{"compound": "Sn2TiO6", "space_group": "P42/mnm", "system": "at 600 K", "method": "r2SCAN", "size of cubic forces relative to harmonic forces in per cent for classical thermal motion": 20, "percent 4-phonon contribution to τ⁻¹ of heat-carrying phonons": 8, "wave-like tunneling share of κ_L in percent": 9}